| Formula | Symmetry | Case | Functional | Remark | Result | expt. |
|---|---|---|---|---|---|---|
| PdTe4 | Pmna | - | r²SCAN+rVV10 | - | D(E$_F$) 0.38 per eV per atom | - |
| HfTiNS | P63mc | - | HSE | without LO-TO splitting | highest Γ-point phonon frequency 564 cm⁻¹ | - |
| PdAl4Si | R-3m | (11-20) surface, 8.5 Å film | r²SCAN | - | mean distance to the closest neighbouring atom 2.501 Å; slab thickness between the outermost nuclei 6.578 Å; shortest interatomic distance 2.469 Å | - |
| MgGdCsTe$_3$ | No. 63 | - | r²SCAN+rVV10 | - | average gadolinium spin moment with its induced spin polarisation included 7 μB | - |
| wurtzite AlSb | P63mc | electrons | HSE06+SOC | - | Seebeck coefficient α for a doping density of 1e+18/cm³ at 900 K -728 μV/K; Seebeck coefficient α for a doping density of 1e+19/cm³ at 900 K -530 μV/K; Seebeck coefficient α for a doping density of 1e+20/cm³ at 900 K -333 μV/K; Seebeck coefficient α for a doping density of 1e+21/cm³ at 900 K -145 μV/K | - |
| MnAgLiI$_4$ | No. 82 | - | r²SCAN+U+rVV10 shifted to the HSE06 gap | - | long-wavelength index of refraction 1.99; high-frequency dielectric constant 3.95; index of refraction at 589 nm 2.06; double refraction at long wavelengths 0.005; birefringence at 589 nm 0.003; Abbe coefficient 20 | - |
| AuPtHf$_2$ | No. 11 | - | r²SCAN | - | Hf–Pt nearest-neighbor distance 2.74 Å; Hf–Au nearest-neighbor distance 2.79 Å | - |
| Pt2AuAl4 | C2/m | - | r²SCAN | - | density of states at the Fermi level with spin-orbit coupling 0.30 per eV per atom | - |
| Ti$_4$ZnN$_3$ | No. 194 | - | r²SCAN | - | ω$_p$ (E ∥ a) 3.4 eV; c-axis plasma frequency 2.6 eV | - |
| SnCu$_3$Ba$_4$O$_9$ | No. 223 | at 600 K | r²SCAN | - | 50% thermal conductivity accumulation frequency at 100 nm grain size 62 cm⁻¹; 90% thermal conductivity accumulation frequency at 100 nm grain size 196 cm⁻¹ | - |
| fcc Sn | - | - | r²SCAN+rVV10 | - | mass per unit volume 7.35 g/cc; energy of cohesion 3.28 eV per atom; density of states at the Fermi level 0.501 per eV per atom | Sn (I41/amd): cohesive energy 3.14 eV per atom (0 K); Sn (β (white), I41/amd): density 7290 kg/m³, or 7.29 g/cm³ (293 K) |
| Ga2Te3 | I41md | - | r²SCAN+rVV10 | - | phonon cut-off frequency ν$_{max}$ 261 cm⁻¹; highest Γ-point LO phonon wavenumber 261 cm⁻¹; phonon band center 126 cm⁻¹; first-moment Debye temperature 241 K; widest gap in the phonon density of states 13 cm⁻¹; zero-point energy 23.3 meV atom⁻¹ | Ga2Te3 (zinc-blende, F-43m): Debye temperature 245 K (polycrystal, from elastic constants, sound velocities) |
| Nd$_2$O$_2$Te | No. 139 | at 300 K | r²SCAN | - | median speed of the phonons responsible for heat conduction along the hardest heat-flow direction 1.8 km/s; median relaxation time of heat-carrying phonons along the lowest-κ direction 16 ps | - |
| AlEr$_2$Si$_2$ | No. 71 | - | r²SCAN | - | CIELAB lightness 76; CIELAB a* 0.00; CIELAB yellow-blue coordinate b* 1; metric chroma C*$_{ab}$ 1 | - |
| Bi$_2$GaCa | No. 129 | - | r²SCAN+rVV10 | - | maximum ρλ over the transport axes 111 ×10⁻¹⁶ Ω m² | - |
| SrScIn4O8 | R3m | - | r²SCAN | - | average Bader volume of Sr 18.3 Å3; average Bader volume of Sc 8.7 Å3; average Bader volume of In 14.2 Å3; average Bader volume of O 14.9 Å3 | - |
| Er2RhAl4Ge2 | I4/mmm | - | r²SCAN | - | atomic volume 18.7 Å³ per atom | - |
| Sn$_3$AlBa | No. 147 | - | r²SCAN | - | magnetization M 0.00 Bohr magnetons per atom | - |
| HgKP$_3$O$_9$ | No. 19 | - | HSE | - | calculated smallest direct band-gap energy E$_g$,dir 5.06 eV; calculated band gap including spin-orbit coupling 4.91 eV; calculated E$_g$^dir (with SOC) 4.99 eV | - |
| Np$_2$URb$_3$Se$_6$ | No. 12 | - | r²SCAN+rVV10 | - | depth of the opposite-spin VBM below the overall VBM 2.23 eV; fully spin-polarised energy range at the bottom of the conduction band 0.49 eV | - |
| Ga$_2$Ag$_2$SeTe$_3$ | No. 5 | Te-site Sb (Sb$_{Te}$) (site 2 of 2), 1 in 12 | r²SCAN | - | energy of substitution 1.19 eV | - |
| Ag$_5$CuAs$_2$S$_8$ | No. 5 | - | HSE | - | calculated VBM–CBM gap 1.62 eV | - |
| titanite-type CaGe$_2$O$_5$ | No. 15 | Ge-site C (C$_{Ge}$) (6-fold site), 1 in 8 | r²SCAN+D3(BJ) | - | energy of substitution 4.98 eV | - |
| ZnCaSrSb$_2$(100) surface | No. 36 | terminated by ZnCaSrSb2 over ZnCaSrSb2 | r²SCAN+rVV10 | - | Ca surface-atom displacement along the outward normal, referenced to the slab center -0.16 Å; Sr surface-atom displacement along the outward normal, referenced to the slab center -0.10 Å; Zn surface-atom displacement along the outward normal, referenced to the slab center -0.23 Å; Sb surface-atom displacement along the outward normal, referenced to the slab center 0.13 Å | - |